Q: What does r2SCAN+rVV10 give for amorphous Ta56Ti37Sc7 oxide (remark: a learned potential made the glass)?
A: The k_min(300 K) in the Cahill-Pohl model is 0.86 W/mK, the Cahill–Pohl κ_min(T → ∞) is 0.94 W/mK, the longitudinal sound speed cL is 4.41 km s⁻¹ and the vT is 2.45 km s⁻¹.

Q: What does r2SCAN+rVV10 give for amorphous Si0.92La0.08O0.518N0.962 (remark: a learned potential made the glass)?
A: The k_min(300 K) in the Cahill-Pohl model is 1.4 W/mK, the Cahill–Pohl κ_min(T → ∞) is 1.8 W/mK, the longitudinal sound speed cL is 8.14 km s⁻¹ and the vT is 4.62 km s⁻¹.

Task: estimate the r2SCAN+rVV10 result for amorphous B69H21N10 (ρ = 1.824 g/cm³) (remark: a learned potential made the glass; the alloy has partly unmixed).
Answer: k_min(300 K) in the Cahill-Pohl model 1.8 W/mK, Cahill–Pohl κ_min(T → ∞) 3.0 W/mK, longitudinal sound speed cL 9.89 km s⁻¹ and vT 6.13 km s⁻¹

Task: estimate the r2SCAN+rVV10 result for amorphous Zn63Sn26In11 oxide (remark: a learned potential made the glass).
Answer: k_min(300 K) in the Cahill-Pohl model 0.94 W/mK, Cahill–Pohl κ_min(T → ∞) 1.1 W/mK, longitudinal sound speed cL 5.10 km s⁻¹ and vT 2.54 km s⁻¹

Task: estimate the r2SCAN+rVV10 result for amorphous Ge22Te46Se32 (at.%) (remark: a learned potential made the glass; its conductivities tend to be high).
Answer: k_min(300 K) in the Cahill-Pohl model 0.24 W/mK, Cahill–Pohl κ_min(T → ∞) 0.25 W/mK, longitudinal sound speed cL 2.19 km s⁻¹ and vT 1.20 km s⁻¹